With r2SCAN meta-GGA, we obtain for Ti3Al5 in P4/mmm a magnetic moment of 0.00 μB per atom.

With HSE06 hybrid DFT, we obtain for Fe5Co3Pd2 in P4/mmm a magnetic moment of 2.21 μB per atom.